Simulation summary

With PBE+U, we obtain for monoclinic LiFe$_2$OF$_5$ [Cm] a magnetic moment of 0.00 μB/formula unit.
With r2SCAN+rVV10, we obtain for orthorhombic gallium molybdenum nitride GaMo$_3$N$_5$ [Pna2$_1$] a magnetic moment of 0.00 μB/formula unit.